compound, space group, functional, result
ordered Ta0.5Nb1.5CoSi2, C2, PET-OMat-S (machine-learned potential), unit-cell volume 285.2 Å³; number of atoms in the cell 20; volume per atom 14.26 Å³
Pm6NiBr10, P-1, r²SCAN+rVV10, unit-cell volume (17 atoms) 550.0 Å³